{"formula": "GaInZn", "sg": "C2/m", "xc": "r²SCAN", "energy above the convex hull [meV/atom]": 62, "energy of cohesion [eV per atom]": 2.18, "DOS(E_F) [per eV per atom]": 0.32, "bare electronic specific heat coefficient γ [mJ/(mol K²)]": 2.25, "calculated density [g cm⁻³]": 6.96}
{"formula": "GdTi6Sn4", "sg": "R-3m", "xc": "r²SCAN", "energy above the convex hull [meV/atom]": 0.0, "energy of cohesion [eV per atom]": 4.60, "DOS(E_F) [per eV per atom]": 0.58, "bare electronic specific heat coefficient γ [mJ/(mol K²)]": 15.0, "calculated density [g cm⁻³]": 6.82}
{"formula": "Ca2OPb2Sc2", "sg": "I4/mmm", "xc": "r²SCAN", "energy above the convex hull [meV/atom]": 0.0, "energy of cohesion [eV per atom]": 4.43, "DOS(E_F) [per eV per atom]": 0.11, "bare electronic specific heat coefficient γ [mJ/(mol K²)]": 1.82, "calculated density [g cm⁻³]": 6.07, "formation energy E_f calculated with spin–orbit coupling (SOC) [eV per atom]": -1.498}
{"formula": "LaNi2Sb2", "sg": "C2/m", "xc": "r²SCAN", "energy above the convex hull [meV/atom]": 31, "energy of cohesion [eV per atom]": 4.38, "DOS(E_F) [per eV per atom]": 0.45, "bare electronic specific heat coefficient γ [mJ/(mol K²)]": 5.35, "calculated density [g cm⁻³]": 8.06, "formation energy E_f calculated with spin–orbit coupling (SOC) [eV per atom]": -0.709}
{"formula": "LaN3Rh", "sg": "Cmmm", "xc": "r²SCAN", "energy above the convex hull [meV/atom]": 51, "energy of cohesion [eV per atom]": 5.36, "DOS(E_F) [per eV per atom]": 0.19, "bare electronic specific heat coefficient γ [mJ/(mol K²)]": 2.20, "calculated density [g cm⁻³]": 6.72}
{"formula": "IrPdSr4", "sg": "C2/c", "xc": "r²SCAN", "energy above the convex hull [meV/atom]": 81, "energy of cohesion [eV per atom]": 3.35, "DOS(E_F) [per eV per atom]": 0.50, "bare electronic specific heat coefficient γ [mJ/(mol K²)]": 7.14, "calculated density [g cm⁻³]": 5.48, "formation energy E_f calculated with spin–orbit coupling (SOC) [eV per atom]": -0.265}
{"formula": "RhRuSi2Sr", "sg": "I-4m2", "xc": "r²SCAN", "energy above the convex hull [meV/atom]": 0.0, "energy of cohesion [eV per atom]": 5.45, "DOS(E_F) [per eV per atom]": 0.40, "bare electronic specific heat coefficient γ [mJ/(mol K²)]": 4.70, "calculated density [g cm⁻³]": 6.37}
{"formula": "PRh6Sc2", "sg": "Fm-3m", "xc": "r²SCAN", "energy above the convex hull [meV/atom]": 0.0, "energy of cohesion [eV per atom]": 5.76, "DOS(E_F) [per eV per atom]": 0.79, "bare electronic specific heat coefficient γ [mJ/(mol K²)]": 16.83, "calculated density [g cm⁻³]": 8.96}
{"formula": "AlB2Ti2", "sg": "Cmmm", "xc": "r²SCAN", "energy above the convex hull [meV/atom]": 24, "energy of cohesion [eV per atom]": 5.89, "DOS(E_F) [per eV per atom]": 0.33, "bare electronic specific heat coefficient γ [mJ/(mol K²)]": 3.90, "calculated density [g cm⁻³]": 4.23}
{"formula": "Ca6In3Mg", "sg": "P21/m", "xc": "r²SCAN", "energy above the convex hull [meV/atom]": 52, "energy of cohesion [eV per atom]": 2.52, "DOS(E_F) [per eV per atom]": 0.41, "bare electronic specific heat coefficient γ [mJ/(mol K²)]": 9.6, "calculated density [g cm⁻³]": 3.31}
{"formula": "Ag5Ca6Zn", "sg": "Cmmm", "xc": "r²SCAN", "energy above the convex hull [meV/atom]": 36, "energy of cohesion [eV per atom]": 2.62, "DOS(E_F) [per eV per atom]": 0.78, "bare electronic specific heat coefficient γ [mJ/(mol K²)]": 22.1, "calculated density [g cm⁻³]": 4.69}
{"formula": "AsLa4SeTe2", "sg": "P2/m", "xc": "r2SCAN+rVV10", "energy above the convex hull [meV/atom]": 0.0, "energy of cohesion [eV per atom]": 5.45, "DOS(E_F) [per eV per atom]": 0.46, "bare electronic specific heat coefficient γ [mJ/(mol K²)]": 8.80, "calculated density [g cm⁻³]": 6.41, "formation energy E_f calculated with spin–orbit coupling (SOC) [eV per atom]": -1.986}
{"formula": "In3Zn", "sg": "R-3m", "xc": "r²SCAN", "energy above the convex hull [meV/atom]": 60, "energy of cohesion [eV per atom]": 2.12, "DOS(E_F) [per eV per atom]": 0.37, "bare electronic specific heat coefficient γ [mJ/(mol K²)]": 3.48, "calculated density [g cm⁻³]": 7.14}
{"formula": "AlHgSe2", "sg": "I4/mcm", "xc": "r2SCAN+rVV10", "energy above the convex hull [meV/atom]": 89, "energy of cohesion [eV per atom]": 3.10, "DOS(E_F) [per eV per atom]": 0.29, "bare electronic specific heat coefficient γ [mJ/(mol K²)]": 2.72, "calculated density [g cm⁻³]": 6.52, "formation energy E_f calculated with spin–orbit coupling (SOC) [eV per atom]": -0.614}
{"formula": "Cu4La2Si3Zn", "sg": "P-4m2", "xc": "r²SCAN", "energy above the convex hull [meV/atom]": 16, "energy of cohesion [eV per atom]": 4.42, "DOS(E_F) [per eV per atom]": 0.39, "bare electronic specific heat coefficient γ [mJ/(mol K²)]": 9.2, "calculated density [g cm⁻³]": 6.56}
{"formula": "Cu8Ni4Sc", "sg": "I4/mmm", "xc": "r²SCAN", "energy above the convex hull [meV/atom]": 68, "energy of cohesion [eV per atom]": 4.20, "DOS(E_F) [per eV per atom]": 0.48, "bare electronic specific heat coefficient γ [mJ/(mol K²)]": 14.7, "calculated density [g cm⁻³]": 8.32}
{"formula": "Ir3La8PdTe4", "sg": "R-3m", "xc": "r2SCAN+rVV10", "energy above the convex hull [meV/atom]": 39, "energy of cohesion [eV per atom]": 5.73, "DOS(E_F) [per eV per atom]": 0.80, "bare electronic specific heat coefficient γ [mJ/(mol K²)]": 30.2, "calculated density [g cm⁻³]": 7.92, "formation energy E_f calculated with spin–orbit coupling (SOC) [eV per atom]": -1.270}
{"formula": "Y2Pt2Ag", "sg": "P4/mbm", "xc": "r²SCAN", "energy above the convex hull [meV/atom]": 37, "energy of cohesion [eV per atom]": 5.54, "DOS(E_F) [per eV per atom]": 0.52, "bare electronic specific heat coefficient γ [mJ/(mol K²)]": 6.10, "calculated density [g cm⁻³]": 10.44, "formation energy E_f calculated with spin–orbit coupling (SOC) [eV per atom]": -1.011}
{"formula": "CoGdRu", "sg": "Imma", "xc": "r²SCAN", "energy above the convex hull [meV/atom]": 0.0, "energy of cohesion [eV per atom]": 5.22, "DOS(E_F) [per eV per atom]": 0.92, "bare electronic specific heat coefficient γ [mJ/(mol K²)]": 6.51, "calculated density [g cm⁻³]": 10.36}
{"formula": "Mo4Ta3", "sg": "R-3m", "xc": "r²SCAN", "energy above the convex hull [meV/atom]": 0.0, "energy of cohesion [eV per atom]": 6.83, "DOS(E_F) [per eV per atom]": 0.44, "bare electronic specific heat coefficient γ [mJ/(mol K²)]": 7.21, "calculated density [g cm⁻³]": 13.32, "formation energy E_f calculated with spin–orbit coupling (SOC) [eV per atom]": -0.207}
{"formula": "Mg2Ag9Zn", "sg": "P4/mmm", "xc": "r²SCAN", "energy above the convex hull [meV/atom]": 8, "energy of cohesion [eV per atom]": 2.65, "DOS(E_F) [per eV per atom]": 0.29, "bare electronic specific heat coefficient γ [mJ/(mol K²)]": 8.0, "calculated density [g cm⁻³]": 8.75}
{"formula": "Ca8Pd2Pt", "sg": "Cm", "xc": "r²SCAN", "energy above the convex hull [meV/atom]": 76, "energy of cohesion [eV per atom]": 3.24, "DOS(E_F) [per eV per atom]": 0.46, "bare electronic specific heat coefficient γ [mJ/(mol K²)]": 12.0, "calculated density [g cm⁻³]": 3.57, "formation energy E_f calculated with spin–orbit coupling (SOC) [eV per atom]": -0.456}
{"formula": "Ti4CoC2", "sg": "Cmcm", "xc": "r²SCAN", "energy above the convex hull [meV/atom]": 94, "energy of cohesion [eV per atom]": 6.19, "DOS(E_F) [per eV per atom]": 0.39, "bare electronic specific heat coefficient γ [mJ/(mol K²)]": 6.44, "calculated density [g cm⁻³]": 5.30}
{"formula": "MoPd6Cu", "sg": "P4/mmm", "xc": "r²SCAN", "energy above the convex hull [meV/atom]": 15, "energy of cohesion [eV per atom]": 4.35, "DOS(E_F) [per eV per atom]": 0.64, "bare electronic specific heat coefficient γ [mJ/(mol K²)]": 12.08, "calculated density [g cm⁻³]": 11.41}